Crystal  Symmetry  System  Functional  Remark  Result
Cr3Ge0.75Ir0.25  Pm-3n, no. 223  randomly mixed alloy  DFT (r2SCAN)  -  volume 13.2 Å³ per atom
amorphous Ge–As–Se (7 at.% Ge, 31 at.% As and 62 at.% Se)  -  -  r2SCAN+rVV10  a learned potential made the glass; this method failed its lab check; its conductivities tend to be low  Allen-Feldman thermal conductivity (600 K) 0.146 W/(m K)